Calculated properties

crystal	space group	method	computed band gap [eV]
RhPS	Pca21	r2SCAN+rVV10	1.66
RbNaS	P4/nmm	HSE06	3.38
Zr₂C	P3̄m1	rSCAN	0.00
α-Y₂Si₂O₇	P1̄	HSE06	6.54